DFT results

Q: What does r2SCAN+rVV10 give for NaCl-type LaN?
A: The unit cell volume is 148.0 Å³ and the number of atoms in the cell is 8.